Simulation summary

## Np3S8Tl3U [R-3m]
r2SCAN+rVV10 results
unit cell volume (hexagonal axes, Z = 3): 1283 Å³

## Na2O7Se2 [Fdd2]
HSE06 hybrid DFT results
unit cell volume (88 atoms): 1310 Å³

## Ba2CaCuGa2F14 [C2/c]
r2SCAN meta-GGA results
cell volume: 1076 Å³
number of atoms in the cell: 80
volume per atom: 13.45 Å³

## B6MoTi2 [R-3m]
DFT (PBE) results
unit-cell volume (hexagonal axes, 27 atoms): 232.0 Å³

## Cs4Ga4Hg3Te12Zn [C2/c]
r2SCAN+rVV10 results
volume of the unit cell (96 atoms): 3576 Å³

## La2Ag4In5 [Immm]
r2SCAN meta-GGA results
volume of the conventional unit cell (Z = 2): 528.2 Å³

## NaAgBi2O6 [R3]
DFT (PBEsol) results
volume of the unit cell (hexagonal axes): 433.0 Å³
number of formula units Z: 3

## Mo4Nb5 [P-3m1]
HISS results
unit cell volume: 148.9 Å³
number of formula units Z: 1

## Ca6Mn2Sn7 [C2/m]
DFT (PBE) results
cell volume V (30 atoms): 836.4 Å³
volume per atom: 27.88 Å³

## Hg2MgTe3 [I-4m2]
r2SCAN+D3(BJ) results
unit cell volume: 411.2 Å³
number of atoms in the cell: 12
volume per atom: 34.27 Å³

## Bi2C6Ti9 [Cm]
r2SCAN meta-GGA results
unit cell volume (Z = 2): 479.7 Å³

## GeO6TeZn [P312]
DFT (PBEsol) results
cell volume (9 atoms): 97.52 Å³